DFT results

Formula & Symmetry & System & Theory & Result \\
\hline
RbNa2NbO4 & I-42m & - & DFT-LDA & computed smallest direct gap 4.121 eV \\
InN4ScY2 & Pmm2 & -3.6% uniaxial strain parallel to [001] & revTPSS & computed smallest direct gap 0.652 eV \\
fluorine & I4/m & under 0.5 GPa & PBEsol+D3(BJ) & computed smallest direct gap 2.510 eV \\
LuOSi & R-3m & - & optB88-vdW & computed smallest direct gap 1.178 eV \\
AgBa2LiP2 & P-6m2 & (11-20)-oriented surface, 8.9 Å thick & rev-vdW-DF2 & computed smallest direct gap 0.631 eV \\
Y2SSeH2 & P-3m1 & - & HSE06 hybrid DFT & computed smallest direct gap 2.783 eV; mh* (harmonic average over directions) 0.249 m0 \\
GeKNO & Pca2_1 & - & DFT-LDA & computed smallest direct gap 2.845 eV \\
CdN2Si & I-42d & -0.75% equibiaxial strain in (001) & GLLB-SC & computed smallest direct gap 3.498 eV \\
Br3Mg3P & Pm-3m & - & DFT (PBEsol) & computed smallest direct gap 1.547 eV \\
AlGaO8V2 & Cm & - & DFT (PBEsol) & computed smallest direct gap 2.407 eV \\
In6AsSb5 & Pmm2 & on the lattice of Ga6AsSb5 & r2SCAN50 & computed smallest direct gap 3.134 eV \\
Ca4GeS3Te2 & C2 & - & HSE06 hybrid DFT & computed smallest direct gap 2.670 eV \\
Ga5N3O3 & Pmm2 & on the lattice of Al5N3O3 & evGW0@r2SCAN & computed smallest direct gap 4.047 eV \\
Al3As3In2P2 & R3m & - & HSE06 hybrid DFT & computed smallest direct gap 2.178 eV \\
KHgBiF6 & P-6 & - & HSE06 hybrid DFT & computed smallest direct gap 5.136 eV \\
Li2TlAsI6 & R-3 & +2% uniaxial strain along [0001], other dimensions held & DD-r2SCANH & computed smallest direct gap 3.150 eV \\